Simulation summary

With SevenNet-0 (machine-learned potential), we obtain for Al3CoW2 (space group R-3m, rhombohedral) a unit cell volume (hexagonal axes, 18 atoms) of 248.1 Å³. With r2SCAN meta-GGA, we obtain for Ag2AlTe4Zn (space group C2, monoclinic) a unit cell volume of 484.3 Å³ and a number of atoms in the cell of 16. With DFT-LDA, we obtain for 4H-S2Sn (space group P63mc, hexagonal) a unit cell volume of 129.2 Å³, a number of formula units Z of 2 and a volume per atom of 21.53 Å³. Calculations on NbMo3S8 (space group R3m) with rVV10 yield a unit cell volume (hexagonal axes, Z = 3) of 671.4 Å³. Calculations on N5Th4Ti (space group Pmmn, orthorhombic) with r2SCAN meta-GGA yield a unit cell volume of 320.8 Å³, a number of atoms in the cell of 20 and a volume per atom of 16.04 Å³. With r2SCAN meta-GGA, we obtain for InLiLu2 (space group Fm-3m, cubic) a unit cell volume (16 atoms) of 383.2 Å³. With HSE06+D3, we obtain for OsHBr6 (space group C2/m) a unit cell volume of 479.0 Å³ and a number of formula units Z of 2. With DFT (PBEsol), we obtain for MgAg3 (space group P63/mmc) a unit cell volume (8 atoms) of 135.4 Å³ and a volume per atom of 16.92 Å³. With GFN1-xTB (tight binding), we obtain for ordered Ge0.25Si0.75 (space group P-4m2, tetragonal) a unit cell volume of 90.20 Å³, a number of atoms in the cell of 4 and a volume per atom of 22.55 Å³. With HSE06 hybrid DFT, we obtain for AlRu4Ti5 (space group P4/mmm, tetragonal) a unit cell volume of 145.4 Å³, a number of formula units Z of 1 and a volume per atom of 14.54 Å³. With r2SCAN meta-GGA, we obtain for LaNaO6Si2 (space group P4/mmm, tetragonal) a unit cell volume (10 atoms) of 95.37 Å³ and a volume per atom of 9.537 Å³. Calculations on NiTi2Zr (space group P4/mmm, tetragonal) with rVV10 yield a unit cell volume (4 atoms) of 67.66 Å³ and a volume per atom of 16.92 Å³. Calculations on CrTe2 (space group Pa-3, cubic) with rev-vdW-DF2 yield a unit cell volume (Z = 4) of 284.8 Å³. Calculations on O2Sn (space group P-3m1, trigonal) with r2SCAN+D3(BJ) yield a unit cell volume (Z = 1) of 39.61 Å³ and a volume per atom of 13.20 Å³. With r2SCAN meta-GGA, we obtain for Nb4CN2 (space group C2/m) a unit cell volume (Z = 2) of 170.1 Å³. Calculations on RuFeZn4 (space group Pmmm) with SevenNet-0 (machine-learned potential) yield a unit cell volume (Z = 1) of 84.14 Å³. Calculations on Ga5InN5Sb (space group P3m1, trigonal) with DFT (PBE) yield a unit cell volume of 184.8 Å³ and a number of formula units Z of 1. With DFT (PBEsol), we obtain for CsHgSe (space group Cmcm, orthorhombic) a unit cell volume of 429.1 Å³ and a number of atoms in the cell of 12. With r2SCAN+rVV10, we obtain for NbRbSSe2 (space group Cmc21, orthorhombic) a unit cell volume of 549.2 Å³, a number of atoms in the cell of 20 and a volume per atom of 27.46 Å³. With r2SCAN meta-GGA, we obtain for YZr2Ru3 (space group P-3m1) a unit cell volume (6 atoms) of 108.0 Å³. With r2SCAN meta-GGA, we obtain for Bi3Rh4Sb (space group Pm, monoclinic) a unit cell volume of 160.5 Å³ and a number of formula units Z of 1. Calculations on AlCu2Sc (space group Fm-3m, cubic) with AM05 yield a unit cell volume (Z = 4) of 229.3 Å³. With r2SCAN meta-GGA, we obtain for Al5Mn3 (space group I4/mmm, tetragonal) a unit cell volume of 225.4 Å³ and a number of formula units Z of 2. With DFT (PBE), we obtain for Th3P4-type La3Te4 a unit cell volume (Z = 4) of 910.3 Å³ and a volume per atom of 32.51 Å³. Calculations on Cl2F2N3PS2 (space group P1, triclinic) with r2SCAN+D4 yield a unit cell volume (10 atoms) of 190.0 Å³. Calculations on Pd4ScSn2Y (space group R-3m, rhombohedral) with PET-OMAD-S (machine-learned potential) yield a unit cell volume (hexagonal axes) of 430.8 Å³ and a number of atoms in the cell of 24. Calculations on H4Si (space group I-42m, tetragonal) with r2SCAN+D3 yield a unit cell volume (10 atoms) of 126.6 Å³. Calculations on AgNi2Ti (space group Fm-3m, cubic) with MACE-MPA-0 (machine-learned potential) yield a unit cell volume (16 atoms) of 219.9 Å³. Calculations on CuF6HgNa2 (space group P21/c, monoclinic) with r2SCAN meta-GGA yield a unit cell volume (Z = 2) of 269.2 Å³. Calculations on Cs2Se6Y2Zr (space group C2/m, monoclinic) with r2SCAN+rVV10 yield a unit cell volume (Z = 2) of 725.6 Å³. Calculations on CdHgTe4Zn2 (space group Cm, monoclinic) with PET-OMat-S (machine-learned potential) yield a unit cell volume of 527.3 Å³, a number of formula units Z of 2 and a volume per atom of 32.96 Å³. Calculations on As2B3Sb (space group Imm2, orthorhombic) with r2SCAN meta-GGA yield a unit cell volume of 181.3 Å³, a number of atoms in the cell of 12 and a volume per atom of 15.11 Å³.